First-principles data

[r²SCAN+rVV10] fcc Pd(111) grown on pyrochlore Lu2Sn2O7(110): smallest cross-interface atomic separation = 2.08 angstrom, interface dipole barrier = 0.81 eV
[r²SCAN+rVV10] cubic VN(100) grown on trigonal Ge2Sb2Te5(0001): smallest cross-interface atomic separation = 3.09 angstrom, interface dipole barrier = -0.525 eV
[r²SCAN+rVV10] hexagonal NiSb(10-11) grown on tetragonal PbTiO3(100): smallest cross-interface atomic separation = 1.86 angstrom, interface dipole barrier = 0.15 eV
[r²SCAN+rVV10] tetragonal FePt(100) grown on hexagonal BN(0001): smallest cross-interface atomic separation = 2.54 angstrom, interface dipole barrier = 1.58 eV
[r²SCAN+rVV10] cubic RuAl(110) grown on cubic Y3Al5O12(110): smallest cross-interface atomic separation = 1.91 angstrom
[r²SCAN+rVV10] tetragonal NbAs(001) grown on c-BN(110): smallest cross-interface atomic separation = 2.12 angstrom
[r²SCAN+rVV10] cubic TiIr3(100) grown on cubic RuS2(100): smallest cross-interface atomic separation = 2.22 angstrom, interface dipole barrier = 0.29 eV
[r²SCAN+rVV10] MAX-phase Zr2InN(0001) grown on cubic CaTe(100): smallest cross-interface atomic separation = 2.94 angstrom, interface dipole barrier = 1.84 eV
[r²SCAN+rVV10] Cmcm YSi(111) on P41212 TeO2(101): smallest cross-interface atomic separation = 1.70 angstrom, interface dipole barrier = -0.638 eV
[r²SCAN+rVV10] Pm-3m FeCo(110) on P63mc BeO(10-10): smallest cross-interface atomic separation = 2.03 angstrom, interface dipole barrier = 1.04 eV
[r²SCAN+rVV10] cubic ZrRh3(110) grown on orthorhombic AlGaN2(100) [wurtzite (11-20)]: smallest cross-interface atomic separation = 2.01 angstrom, interface dipole barrier = -0.240 eV
[r²SCAN+rVV10] C2/m Ni3Sn4(001) on P4/nmm ThOS(001): smallest cross-interface atomic separation = 2.25 angstrom, interface dipole barrier = -0.386 eV